At the r2SCAN meta-GGA level, Ir2AuB2 (I4/mmm) shows a CIE L* of 83, an a* value of -2, a b* (CIELAB color) of 2 and a CIELAB chroma C* of 3.
According to DFT (PBEsol), Co6Ga5Ge (Cmmm) (no spin) has a volume of 11.6 Å³ per atom.